DFT results

[r2SCAN+rVV10] orthorhombic PScTe (Pmmn): reflectivity (450 nm) = 42 %, reflectivity (550 nm) = 32 %, reflectivity (633 nm) = 38 %, reflectivity (650 nm) = 40 %
[r2SCAN+rVV10] CsAlP2S7 (C2): V_zz(Cs) = 7.20 ×10²¹ V/m², quadrupole asymmetry parameter for cesium = 0.47, magnitude of the Cs quadrupole coupling constant = 0.597 MHz, maximum cesium nuclear quadrupole resonance (NQR) frequency = 0.125 MHz, V_zz(Al) = -0.67 ×10²¹ V/m², quadrupole asymmetry parameter for aluminum = 0.25
[r2SCAN meta-GGA] bixbyite In2O3, Mg–vacancy defect pair (Mg_In–V_In) (remark: Mg_In–v_In(+2) can rearrange into a lower defect; the host may rearrange around Mg_In–v_In(+2); the host may rearrange around Mg_In–v_In(+1)): ε(2+/1+) − E_v = -0.18 eV
[HSEsol] tetragonal Al4Ni3Rh (P4/mmm), Pd-for-Rh substitution, 1 out of 4: density of states within about 0.4 eV of the Fermi energy = 0.302 states/eV per atom
[SevenNet-l3i5 (machine-learned potential)] trigonal MgSe2TeZn2 (P3m1): V/N = 26.8 Å³ per atom
[r2SCAN meta-GGA] Co2VAl (Fm-3m), (111) surface: E_surf = 3.08 J/m²
[r2SCAN meta-GGA] La10RuAl3 (P63/mmc): DOS at E_F = 0.94 per eV per atom
[r2SCAN meta-GGA] fcc H3Y: interband imaginary permittivity ε″ at 0.5 eV = 16, interband imaginary permittivity ε″ at 0.75 eV = 8.2, interband imaginary permittivity ε″ at 1 eV = 6.5, interband imaginary permittivity ε″ at 1.25 eV = 6.4, interband imaginary permittivity ε″ at 1.5 eV = 7.0, interband imaginary permittivity ε″ at 2 eV = 13
[r2SCAN shifted to the HSE06 gap] LiPbUS4 (Imma): computed absorption onset relative to the band gap = 0.07 eV, direct absorption onset at α = 10 μm⁻¹ = 2.27 eV, absorption coefficient at 589 nm from direct transitions = 7.7 per μm, ideal solar conversion efficiency of a 0.5 micron thick PV cell without phonon-assisted absorption = 28.0 %
[r2SCAN+rVV10] triclinic C18H15F4IrNO (P-1): 2p orbital population per N atom (occupied states) = 3.5, centre of gravity of the occupied N 2p states with respect to the top of the valence band = -4.53 eV, 1s orbital population per H atom (occupied states) = 0.7, centre of gravity of the occupied H 1s states with respect to the top of the valence band = -5.82 eV, 5d orbital population per Ir atom (occupied states) = 7.5, centre of gravity of the occupied Ir 5d states with respect to the top of the valence band = -3.07 eV
[r2SCAN+rVV10] hexagonal Zn(0001) on a cubic Na2S(111) substrate, fit 3: shortest interfacial contact distance = 2.65 Å, interface dipole potential step ΔV = 2.23 eV
[r2SCAN meta-GGA] orthorhombic As3BiPd4 (Imm2): formation enthalpy = -0.31 eV per atom
[r2SCAN meta-GGA] orthorhombic LaMn2NTe2 (Pmmn): net magnetic moment μ = 0.00 μ_B/atom
[r2SCAN+rVV10 with HSE06 band edges] Pmc21 AlInN2(010) [wurtzite (10-10)] on Fm-3m LaN(100): valence-band offset (AlInN2 minus LaN) = -1.07 eV, conduction-band offset (AlInN2 minus LaN) = 0.80 eV
[r2SCAN meta-GGA] SnGeSi (C2/m), -2.4% biaxial strain in the (100) plane, other dimensions held: softest optical mode frequency at q = 0 (negative if unstable) = 56.49 1/cm
[rSCAN] trigonal AgAlGaHgO4 (P3m1), 1/1 SL (remark: doubtful: it includes the strain energy of another functional's geometry): formation enthalpy = -1.76 eV per atom